r²SCAN+rVV10 gives monoclinic Al$_{2}$O$_{3}$(100) covered by TiSi$_{2}$(111) [Fddd] a smallest cross-interface atomic separation of 2.80 Å and a potential step due to the interface dipole of 0.33 eV.

r²SCAN+rVV10 predicts that SnO(001) covered by Ir(100) has a smallest cross-interface atomic separation of 2.83 Å and a potential step due to the interface dipole of 1.37 eV.

r²SCAN+rVV10 gives R-3m CaCN2(01-12) on I-42d SiO2(110) a smallest cross-interface atomic separation of 1.75 Å.

r²SCAN+rVV10 gives t-HfO$_{2}$(001) covered by Fe$_{2}$B(001) a smallest cross-interface atomic separation of 1.41 Å and a potential step due to the interface dipole of 0.821 eV.

r²SCAN+rVV10 predicts that HfSiO$_{4}$(110) covered by TiC(100) has a smallest cross-interface atomic separation of 2.16 Å and a potential step due to the interface dipole of -0.387 eV.

r²SCAN+rVV10 predicts that Bi$_{2}$O$_{2}$Se(112) covered by NiGe(011) has a smallest cross-interface atomic separation of 1.85 Å.

r²SCAN+rVV10 predicts that SeO$_{2}$(100) covered by hexagonal YSi$_{2}$(10-11) has a smallest cross-interface atomic separation of 2.18 Å and a potential step due to the interface dipole of -1.92 eV.

r²SCAN+rVV10 predicts that R-3m Bi3Se4(0001) on I4/mmm PbF4(001) has a smallest cross-interface atomic separation of 2.02 Å and a potential step due to the interface dipole of -3.50 eV.

r²SCAN+rVV10 predicts that CeO$_{2}$(111) covered by Sb$_{2}$Te(0001) has a smallest cross-interface atomic separation of 3.09 Å and a potential step due to the interface dipole of -0.0550 eV.

r²SCAN+rVV10 predicts that WS$_{2}$(0001) covered by NiAl(110) has a smallest cross-interface atomic separation of 2.27 Å and a potential step due to the interface dipole of 0.18 eV.

r²SCAN+rVV10 gives Fm-3m Ag(100) on Fm-3m LiF(100) a smallest cross-interface atomic separation of 2.73 Å and a potential step due to the interface dipole of 1.15 eV.

r²SCAN+rVV10 gives Bi$_{2}$Se$_{3}$(0001) covered by hexagonal NbN(10-10) a smallest cross-interface atomic separation of 3.13 Å and a potential step due to the interface dipole of 0.0133 eV.

r²SCAN+rVV10 gives SiO$_{2}$(110) [I-42d] covered by AlAs(100) a smallest cross-interface atomic separation of 1.75 Å and a potential step due to the interface dipole of -0.719 eV.

r²SCAN+rVV10 gives V$_{2}$Se$_{9}$(110) covered by NiSi$_{2}$(110) a smallest cross-interface atomic separation of 2.28 Å and a potential step due to the interface dipole of 0.00612 eV.

r²SCAN+rVV10 predicts that Pnma Pt2Ge3(100) on R-3m HgIn(10-14) has a smallest cross-interface atomic separation of 2.70 Å and a contact potential of 0.441 eV.

r²SCAN+rVV10 gives P21/m HfTe3(001) on Pm-3m BaZrO3(100) a smallest cross-interface atomic separation of 3.25 Å and a potential step due to the interface dipole of -0.12 eV.

r²SCAN+rVV10 gives Imm2 Cu2SnTe3(010) on R3m GeTe(11-20) a smallest cross-interface atomic separation of 2.59 Å and a potential step due to the interface dipole of -0.215 eV.

r²SCAN+rVV10 predicts that Na$_{2}$Se(110) covered by Pt$_{5}$Se$_{4}$(001) has a smallest cross-interface atomic separation of 2.56 Å and a potential step due to the interface dipole of 1.80 eV.

r²SCAN+rVV10 predicts that CuSbS$_{2}$(001) covered by Nb$_{2}$B$_{3}$(010) has a smallest cross-interface atomic separation of 2.40 Å and a potential step due to the interface dipole of 0.03 eV.

r²SCAN+rVV10 predicts that TeO$_{2}$(110) covered by NiGe(101) has a smallest cross-interface atomic separation of 1.83 Å and a potential step due to the interface dipole of 0.220 eV.

r²SCAN+rVV10 predicts that AlP(100) covered by ScAs(100) has a smallest cross-interface atomic separation of 2.68 Å and a potential step due to the interface dipole of -0.903 eV.

r²SCAN+rVV10 predicts that CaGa$_{4}$O$_{7}$(100) covered by Mn$_{3}$Ga(112) has a smallest cross-interface atomic separation of 2.02 Å and a potential step due to the interface dipole of 0.541 eV.

r²SCAN+rVV10 predicts that GaP(110) covered by La$_{2}$BiO$_{2}$(101), fit 2 has a smallest cross-interface atomic separation of 1.93 Å and a potential step due to the interface dipole of -2.21 eV.

r²SCAN+rVV10 gives LaCuOSe(102) covered by HoAs(100) a smallest cross-interface atomic separation of 2.20 Å and a potential step due to the interface dipole of 0.549 eV.

r²SCAN+rVV10 gives Rb$_{2}$P$_{3}$(011) covered by Pd$_{13}$Te$_{3}$(100) a smallest cross-interface atomic separation of 2.25 Å and a potential step due to the interface dipole of 2.90 eV.

r²SCAN+rVV10 predicts that CsHgF$_{3}$(100) covered by Bi$_{4}$Si$_{3}$O$_{12}$(100) has a smallest cross-interface atomic separation of 2.00 Å.

r²SCAN+rVV10 gives CaSnF$_{6}$(01-12) covered by Pd$_{3}$Sn(110) a smallest cross-interface atomic separation of 2.47 Å and a potential step due to the interface dipole of 0.26 eV.

r²SCAN+rVV10 predicts that Fm-3m CoSi2(110) on F-43m TaRuSb(110) has a smallest cross-interface atomic separation of 2.43 Å and a potential step due to the interface dipole of 1.00 eV.

r²SCAN+rVV10 gives BaMg$_{2}$P$_{2}$(10-11) covered by TiGe$_{2}$(010), fit 3 a smallest cross-interface atomic separation of 2.48 Å and a potential step due to the interface dipole of 1.83 eV.

r²SCAN+rVV10 predicts that TaRuSb(100) covered by Pt$_{2}$Si(100) has a smallest cross-interface atomic separation of 2.49 Å and a potential step due to the interface dipole of 1.59 eV.

r²SCAN+rVV10 gives CdF$_{2}$(111) covered by Cu(111) a smallest cross-interface atomic separation of 2.25 Å and a potential step due to the interface dipole of 0.0221 eV.

r²SCAN+rVV10 gives AlInP$_{2}$(112) [zincblende (110)] covered by Ti$_{3}$SiC$_{2}$(0001) a smallest cross-interface atomic separation of 2.48 Å and a potential step due to the interface dipole of 0.32 eV.